Simulation summary

ScS (Immm) / MACE-MPA-0 (machine-learned potential) / cell volume (4 atoms): 70.46 Å³
ZrPd3Hg4 (I4/mmm) / r²SCAN / conventional cell volume: 302.7 Å³ / number of formula units Z: 2